| compound | symmetry | method | result | measured |
|---|---|---|---|---|
| Y8PtIn3 | P63mc | r2SCAN | magnetic moment 0.0 Bohr magnetons per atom | - |
| spinel cobalt chromite | - | r2SCAN+U | E_hull 0.0 meV per atom; mass density 5.18 g/cm3 | density = 5.14 g/cm³ (298 K) |
| cubic BaCa3Pt | #221 | r2SCAN | principal EFG component Vzz at the Ba site 0.00 ×10²¹ V/m²; principal EFG component Vzz at the Pt site 0.00 ×10²¹ V/m² | - |
| monoclinic AlGa6Zn5 | #12 | r2SCAN | per-atom electron population of the occupied Al(3p) states 2.2; centre of gravity of the occupied Al 3p states with respect to the Fermi energy -4.75 eV | - |